First-principles data

CuZn2F8 [C2/m], at 300 K / r2SCAN meta-GGA / median speed (heat carriers along the best direction): 2.1 km/s / median lifetime (heat carriers along the best direction): 2.8 ps
AlVO4 (aluminum vanadate) [C2/m] / DFT (PBEsol) / formation energy: -2.66 eV per atom
Hf4Zn2Al5 [P2/m] / r2SCAN meta-GGA / mean interband ε2 from 800 to 2500 nm: 40
SrZrV2O8 [C2/m] / r2SCAN meta-GGA / bulk over shear modulus: 1.79 / longitudinal sound speed: 5.19 km/s / transverse sound speed: 2.94 km/s / mean sound speed: 3.27 km/s / Debye temperature: 391 K / minimum lattice thermal conductivity: 0.99 W/(m K)